HSE06 gives In6GaNAs6 (space group R3m) (remark: doubtful: it includes the strain energy of another functional's geometry) a formation energy per atom of -0.12 eV atom⁻¹.